DFT-LDA run on Mn₃Ni₂ intermetallic (No. 123) finished: magnetic moment = 12.34 μB per formula unit
MS-PBEl run on Na5CoSeO2 (P4/mmm) (remark: other calculations of this phase find no net moment) finished: net moment per formula unit = 2.00 μB
DFT (r2SCAN) run on Np2Pt3Si4 (Amm2) finished: total magnetic moment = 0.00 μB per formula unit
DFT (r2SCAN) run on Eu2CuO4 (I4/mmm) finished: total magnetic moment = 0.00 μB per formula unit
r2SCAN+rVV10 run on lithium vanadium iodide LiV₂I₆ (No. 43) finished: net magnetisation per formula unit = 5.00 μ_B
DFT (r2SCAN) run on cobalt molybdenum nitride CoMoN₂ (No. 160) finished: magnetic moment per formula unit = 0.00 μB
DFT (r2SCAN) run on lithium indium thorium nitride LiInTh₂N₄ (No. 65) finished: magnetic moment per formula unit = 0.00 μB
DFT (r2SCAN) run on SmMo₂Si₂C (No. 123) (remark: 4f moments left out) finished: magnetic moment = 0.00 μB/formula unit
DFT (r2SCAN) run on Hf₂Zr₅TlC₆Bi (No. 156) finished: magnetic moment = 0.00 μB/formula unit
DFT (r2SCAN) run on coesite (SiO₂) (No. 15) finished: magnetic moment = 0.00 μB per formula unit
rSCAN run on L12 PtNi₃ (No. 221) finished: net moment = 2.84 μB/formula unit
r2SCAN+U run on Co3AsO8 (C2/m) finished: total magnetic moment = 0.00 μB/formula unit
r2SCAN+rVV10 run on Cs₃MgI₄Br (No. 140) finished: total spin moment = 0.00 μB/formula unit
DFT (r2SCAN) run on lanthanum tin germanide La₆Sn₂Ge (No. 38) finished: net moment per formula unit = 0.96 μB
PBE+U run on titanium hafnium vanadium oxide Ti₂HfVO₈ (No. 6) (remark: another spin order may be lower) finished: total spin moment = 1.00 μB per formula unit
DFT (r2SCAN) run on Ba3LaFe4O12 (R-3) finished: total spin moment per formula unit = 0.00 μB